{"compound": "CdCl2-type NiO2", "method": "MACE-MPA-0+D3(BJ) (machine-learned potential)", "volume of the conventional unit cell (hexagonal axes, 9 atoms) [Å³]": 92.73}
{"compound": "C15 Al2Ca", "space_group": "No. 227", "method": "SCAN", "unit cell volume (Z = 8) [Å³]": 507.5, "volume per atom [Å³]": 21.15}
{"compound": "VSn", "space_group": "Cmmm", "method": "DFT (r2SCAN)", "volume of the unit cell (12 atoms) [Å³]": 236.5, "volume per atom [Å³]": 19.71}
{"compound": "ordered Cs2.75Li0.25MnO4", "space_group": "No. 121", "method": "r2SCAN+U", "unit cell volume [Å³]": 1373, "number of atoms in the cell": 64, "volume per atom [Å³]": 21.45}
{"compound": "K", "space_group": "No. 229", "method": "AM05", "conventional cell volume (2 atoms) [Å³]": 143.3}
{"compound": "Ir3Ru2Zn", "space_group": "No. 123", "method": "DFT (r2SCAN)", "volume of the conventional unit cell (6 atoms) [Å³]": 83.22}
{"compound": "Bi3Ir6Pb2S2", "space_group": "No. 166", "method": "DFT (r2SCAN)", "unit cell volume (hexagonal axes, Z = 3) [Å³]": 810.0}
{"compound": "MgLa2O4", "space_group": "Cmce", "method": "PET-OMat-S (machine-learned potential)", "cell volume V [Å³]": 393.7, "number of atoms in the cell": 28, "volume per atom [Å³]": 14.06}
{"compound": "Cu2InS4Zn", "space_group": "No. 121", "method": "DFT (r2SCAN)", "conventional cell volume (16 atoms) [Å³]": 316.5}
{"compound": "SeSi", "space_group": "No. 62", "method": "r2SCAN+D4", "unit-cell volume [Å³]": 175.6, "number of atoms in the cell": 8}
{"compound": "AgO4Re", "space_group": "No. 88", "method": "DFT (PBEsol)", "unit cell volume [Å³]": 322.9, "number of atoms in the cell": 24}
{"compound": "Ag2Ba6In", "space_group": "No. 71", "method": "DFT (r2SCAN)", "cell volume V (36 atoms) [Å³]": 1601}
{"compound": "Nb14PtTa", "space_group": "No. 65", "method": "DFT (r2SCAN)", "cell volume (32 atoms) [Å³]": 567.4}
{"compound": "rhombohedral SbI3", "space_group": "R-3", "method": "DFT-LDA", "conventional cell volume (hexagonal axes, Z = 6) [Å³]": 934.1, "volume per atom [Å³]": 38.92}
{"compound": "C2Hf2NNb", "space_group": "No. 44", "method": "DFT (PBEsol)", "volume of the unit cell (Z = 2) [Å³]": 138.9}
{"compound": "L12 PbPt3", "space_group": "No. 221", "method": "OFR2", "conventional cell volume (4 atoms) [Å³]": 67.71}
{"compound": "Br", "space_group": "No. 87", "method": "PET-MAD-S 1.6+D3(BJ) (machine-learned potential)", "volume of the unit cell [Å³]": 560.8, "number of atoms in the cell": 16}
{"compound": "GeMnO4Zn", "space_group": "No. 62", "method": "r2SCAN+U", "unit cell volume (28 atoms) [Å³]": 329.0, "volume per atom [Å³]": 11.75}
{"compound": "BiNiO6Re", "space_group": "No. 9", "method": "r2SCAN+U", "volume of the conventional unit cell [Å³]": 541.8, "number of formula units Z": 4}
{"compound": "AlNbO4", "space_group": "No. 216", "method": "DFT (r2SCAN)", "volume of the conventional unit cell [Å³]": 565.9, "number of formula units Z": 4}
{"compound": "Rh3Th", "space_group": "No. 221", "method": "DFT (PBEsol)", "unit cell volume [Å³]": 67.42, "number of formula units Z": 1}
{"compound": "Co3Ir3Rh3TaV2", "space_group": "No. 2", "method": "hybrid DFT (HSE06)", "cell volume [Å³]": 154.5, "number of atoms in the cell": 12}
{"compound": "Al3InN3Sb", "space_group": "No. 6", "method": "PET-OMAD-S (machine-learned potential)", "unit-cell volume (Z = 1) [Å³]": 122.6}
{"compound": "AuIn4La5", "space_group": "No. 123", "method": "DFT (r2SCAN)", "unit cell volume (10 atoms) [Å³]": 300.8}
{"compound": "AlCsS2", "space_group": "No. 166", "method": "MACE-MPA-0 (machine-learned potential)", "volume of the unit cell (hexagonal axes, 12 atoms) [Å³]": 283.1, "volume per atom [Å³]": 23.59}
{"compound": "F2Zn", "space_group": "No. 152", "method": "DFT (PBEsol)", "remark": "doubtful", "unit cell volume [Å³]": 130.7, "number of atoms in the cell": 9, "volume per atom [Å³]": 14.53}
{"compound": "BiO5Y2", "space_group": "No. 14", "method": "r2SCAN+rVV10", "unit-cell volume [Å³]": 919.0, "number of atoms in the cell": 64}
{"compound": "Ir7Mn", "space_group": "No. 225", "method": "DFT (PBEsol)", "remark": "not the ground state", "unit-cell volume (Z = 4) [Å³]": 440.4}
{"compound": "I4KLa", "space_group": "No. 123", "method": "LAK", "unit cell volume (6 atoms) [Å³]": 266.9}
{"compound": "GeRa2", "space_group": "No. 62", "method": "DFT (r2SCAN)", "unit cell volume (Z = 4) [Å³]": 517.2}
{"compound": "C11b CuHf2", "method": "vdW-DF3-opt2", "conventional cell volume [Å³]": 109.9, "number of formula units Z": 2}
{"compound": "Ag4InBi3Sb4", "space_group": "Pm", "method": "OFR2", "remark": "doubtful: it relaxed to a cell whose proportions differ from the given one's by over 8%", "cell volume (Z = 1) [Å³]": 302.9, "volume per atom [Å³]": 25.25}